Simulation summary

Calculations on TaVNb2O10 (space group Cm) with DFT-PBEsol yield a cell volume of 369.4 Å³ and a number of formula units Z of 2.

With r2SCAN+rVV10, we obtain for CaYCuTe3 (space group Cmcm) a conventional cell volume (Z = 4) of 673.7 Å³.